Simulation summary

tetragonal potassium hexabromotellurate(IV) by r²SCAN+rVV10 => crystallographic density Dx 3.85 g/cm^3, signed distance to the hull of all other phases (positive above) 8 meV atom⁻¹, cohesive energy of the solid 2.62 eV atom⁻¹
AuPaSi (P-6m2) by r²SCAN => crystallographic density Dx 12.34 g/cm^3, cohesive energy of the solid 5.32 eV atom⁻¹, density of states at the Fermi level 0.156 per eV per atom
Pt3MnBa2 (P6_3/mmc) by r²SCAN+rVV10 => crystallographic density Dx 11.73 g/cm^3, signed distance to the hull of all other phases (positive above) 145 meV atom⁻¹, cohesive energy of the solid 5.05 eV atom⁻¹, density of states at the Fermi level 0.48 per eV per atom
Mn2TeO6 (P42/mnm) by r²SCAN => crystallographic density Dx 5.69 g/cm^3, cohesive energy of the solid 4.52 eV atom⁻¹ [lab value: density 5.72 g/cm³ (trirutile, powder, X-ray density)]
SrAg2GeSe4 (I222) by GGA-PBE => crystallographic density Dx 5.42 g/cm^3, signed distance to the hull of all other phases (positive above) -7 meV atom⁻¹, cohesive energy of the solid 3.28 eV atom⁻¹, density of states at the Fermi level 0.01 per eV per atom
suredaite (SnPbS3) by r²SCAN+rVV10 => crystallographic density Dx 5.96 g/cm^3, signed distance to the hull of all other phases (positive above) -17 meV atom⁻¹, cohesive energy of the solid 3.76 eV atom⁻¹ [lab value: density 6.01 g/cm³ (orthorhombic, calculated from X-ray cell)]
ThDySbO2 (P4/nmm) by r²SCAN => crystallographic density Dx 9.12 g/cm^3, signed distance to the hull of all other phases (positive above) 52 meV atom⁻¹
Lu2BC2 (I4/mmm) by r²SCAN => crystallographic density Dx 9.66 g/cm^3, signed distance to the hull of all other phases (positive above) 9 meV atom⁻¹, cohesive energy of the solid 6.65 eV atom⁻¹, density of states at the Fermi level 0.36 per eV per atom